Calculated properties

## P-3m1 SrZn2As2(0001) on P-3m1 ZrS2(0001)
r2SCAN+rVV10 results
work per unit area to separate the interface into two free surfaces: 0.38 J m⁻²
shortest nearest-neighbor distance across the interface: 2.59 angstrom
potential step due to the interface dipole: -0.65 eV

## hexagonal TaSi₂(0001) on monoclinic Te₂O₅(101̄)
r2SCAN+rVV10 results
remark: this method failed a lab check: work of separation
work per unit area to separate the interface into two free surfaces: 3.03 J m⁻²

## Fm-3m Pd(110) on Pbcn W2C(101)
r2SCAN+rVV10 results
work per unit area to separate the interface into two free surfaces: 4.85 J m⁻²
shortest nearest-neighbor distance across the interface: 2.19 angstrom
Φ(Pd) − Φ(W₂C): 0.613 eV

## TiSi₂(001) [Fddd] on rhombohedral CaGa₂As₂(101̄4)
r2SCAN+rVV10 results
remark: this method failed a lab check: work of separation
work per unit area to separate the interface into two free surfaces: 1.37 J m⁻²

## Pmc21 AlGaN2(010) [wurtzite (10-10)] on R-3m AgInO2(01-12)
r2SCAN+rVV10 results
work per unit area to separate the interface into two free surfaces: 1.15 J m⁻²
shortest nearest-neighbor distance across the interface: 1.93 angstrom
potential step due to the interface dipole: -0.23 eV

## cubic ScS(100) on tetragonal BaHfN₂(001)
r2SCAN+rVV10 results
remark: this method failed a lab check: work of separation
work per unit area to separate the interface into two free surfaces: 0.66 J m⁻²

## fcc Pb(100) on cubic CsHgF₃(100)
r2SCAN+rVV10 results
remark: this method failed a lab check: work of separation
work per unit area to separate the interface into two free surfaces: 1.63 J m⁻²

## orthorhombic CaTi₂O₄(001) on β-W(110)
r2SCAN+rVV10 results
work per unit area to separate the interface into two free surfaces: 2.95 J m⁻²
shortest nearest-neighbor distance across the interface: 2.02 angstrom
Φ(CaTi₂O₄) − Φ(W): -1.95 eV

## P-4m2 AlInAs2(100) [zincblende (110)] on R-3m RbDyS2(10-14)
r2SCAN+rVV10 results
work per unit area to separate the interface into two free surfaces: 0.647 J m⁻²
shortest nearest-neighbor distance across the interface: 2.31 angstrom
potential step due to the interface dipole: 1.61 eV

## fcc Pt(100) on hexagonal GdInO₃(101̄0)
r2SCAN+rVV10 results
remark: this method failed a lab check: work of separation
work per unit area to separate the interface into two free surfaces: 1.81 J m⁻²

## film of TiN(001) on BaWO₄(101) (scheelite structure)
r2SCAN+rVV10 results
remark: this method failed a lab check: a work of adhesion's change between two substrates
reversible work per unit area to separate the interface into two free surfaces: 0.52 J m⁻²
work of adhesion (lesser of the work of separation and twice the metal surface energy): 0.52 J m⁻²
contact angle: 135 degrees

## cubic BaF₂(110) on orthorhombic BaCeO₃(001)
r2SCAN+rVV10 results
work per unit area to separate the interface into two free surfaces: 0.816 J m⁻²
shortest nearest-neighbor distance across the interface: 2.41 angstrom
potential step due to the interface dipole: 0.105 eV

## R-3m Sr2NBr(0001) on I-42d CuInS2(101)
r2SCAN+rVV10 results
work per unit area to separate the interface into two free surfaces: 0.540 J m⁻²
shortest nearest-neighbor distance across the interface: 2.67 angstrom
potential step due to the interface dipole: -0.191 eV

## film of W(110) on GaPO₄(011̄2) (berlinite structure)
r2SCAN+rVV10 results
remark: this method failed a lab check: a work of adhesion's change between two substrates
reversible work per unit area to separate the interface into two free surfaces: 1.82 J m⁻²
work of adhesion (lesser of the work of separation and twice the metal surface energy): 1.82 J m⁻²
contact angle: 122 degrees

## fcc Pt(111) on trigonal SrGeTeO₆(0001)
r2SCAN+rVV10 results
remark: this method failed a lab check: work of separation
work per unit area to separate the interface into two free surfaces: 0.48 J m⁻²

## tetragonal Ta₂B(001) on Cu3Au-type PaIr₃(100)
r2SCAN+rVV10 results
work per unit area to separate the interface into two free surfaces: 6.65 J m⁻²
shortest nearest-neighbor distance across the interface: 2.57 angstrom
Φ(Ta₂B) − Φ(PaIr₃): -0.133 eV

## Sc(0001) on TiB(101) (FeB structure)
r2SCAN+rVV10 results
reversible work per unit area to separate the interface into two free surfaces: 4.01 J m⁻²
work of adhesion (lesser of the work of separation and twice the metal surface energy): 3.00 J m⁻²
contact angle: 0 degrees
equilibrium interfacial distance d0: 1.43 angstrom

## λ-LaBO₃(101) on tetragonal BiOF(001)
r2SCAN+rVV10 results
work per unit area to separate the interface into two free surfaces: 0.65 J m⁻²
shortest nearest-neighbor distance across the interface: 2.45 angstrom
potential step due to the interface dipole: -0.12 eV

## Fm-3m Cs2PtCl6(111) on Fm-3m Cs2TeCl6(111)
r2SCAN+rVV10 results
work per unit area to separate the interface into two free surfaces: 0.335 J m⁻²
shortest nearest-neighbor distance across the interface: 3.59 angstrom
potential step due to the interface dipole: 0.0106 eV

## hexagonal NbN(101̄0) on tetragonal Hf₃Te₂(001)
r2SCAN+rVV10 results
work per unit area to separate the interface into two free surfaces: 0.50 J m⁻²
shortest nearest-neighbor distance across the interface: 3.07 angstrom
Φ(NbN) − Φ(Hf₃Te₂): 1.45 eV

## cubic Fe₄N(111) on TiSi₂(001) [Fddd]
r2SCAN+rVV10 results
work per unit area to separate the interface into two free surfaces: 4.33 J m⁻²
shortest nearest-neighbor distance across the interface: 2.36 angstrom
Φ(Fe₄N) − Φ(TiSi₂): 0.999 eV

## Fm-3m Co(100) on Pnma NiGe(001)
r2SCAN+rVV10 results
work per unit area to separate the interface into two free surfaces: 3.15 J m⁻²
shortest nearest-neighbor distance across the interface: 2.33 angstrom
Φ(Co) − Φ(NiGe): -0.120 eV

## perovskite YScO₃(100) on SiC(110) [F4̄3m]
r2SCAN+rVV10 results
work per unit area to separate the interface into two free surfaces: 2.90 J m⁻²
shortest nearest-neighbor distance across the interface: 1.69 angstrom
potential step due to the interface dipole: -2.35 eV

## cubic BaSe(100) on tetragonal BaO₂(110), fit 2
r2SCAN+rVV10 results
work per unit area to separate the interface into two free surfaces: 0.411 J m⁻²
shortest nearest-neighbor distance across the interface: 2.85 angstrom
potential step due to the interface dipole: 1.13 eV

## Sb(0001) on TiSi2(010) (C54 structure)
r2SCAN+rVV10 results
reversible work per unit area to separate the interface into two free surfaces: 0.89 J m⁻²
work of adhesion (lesser of the work of separation and twice the metal surface energy): 0.60 J m⁻²
contact angle: 0 degrees
equilibrium interfacial distance d0: 1.90 angstrom

## Pnma PdGe(011) on Imm2 Cu2GeTe3(010)
r2SCAN+rVV10 results
work per unit area to separate the interface into two free surfaces: 1.03 J m⁻²
shortest nearest-neighbor distance across the interface: 2.35 angstrom
Φ(PdGe) − Φ(Cu₂GeTe₃): 0.04 eV

## cubic FeCo(110) on orthorhombic YGe₃(010)
r2SCAN+rVV10 results
work per unit area to separate the interface into two free surfaces: 3.58 J m⁻²
shortest nearest-neighbor distance across the interface: 2.42 angstrom
Φ(FeCo) − Φ(YGe₃): 0.21 eV

## hexagonal C(0001) on orthorhombic P(010)
r2SCAN+rVV10 results
remark: this method failed a lab check: work of separation
work per unit area to separate the interface into two free surfaces: 0.345 J m⁻²

## I-4 Ni3P(110) on P-3m1 Ge2Sb2Te5(0001)
r2SCAN+rVV10 results
remark: this method failed a lab check: work of separation
work per unit area to separate the interface into two free surfaces: 0.952 J m⁻²

## perovskite Ti₃AlN(100) on cubic ScS(100)
r2SCAN+rVV10 results
work per unit area to separate the interface into two free surfaces: 1.52 J m⁻²
shortest nearest-neighbor distance across the interface: 2.29 angstrom
Φ(Ti₃AlN) − Φ(ScS): 1.09 eV

## cubic BP(110) on trirutile MgTa₂O₆(100)
r2SCAN+rVV10 results
work per unit area to separate the interface into two free surfaces: 2.62 J m⁻²
shortest nearest-neighbor distance across the interface: 1.49 angstrom
potential step due to the interface dipole: 0.80 eV

## Fm-3m CaO(100) on R-3c AlF3(11-20), fit 2
r2SCAN+rVV10 results
work per unit area to separate the interface into two free surfaces: 0.884 J m⁻²
shortest nearest-neighbor distance across the interface: 1.83 angstrom
potential step due to the interface dipole: -4.39 eV